First-principles data

Crystal  Space group  Case  Method  Coefficient of the T-linear term in the electronic heat capacity [mJ/(mol K²)]
GeRu5Sc6(001) surface  #71  film thickness 6.7 Å  PBEsol+DMFT  29.26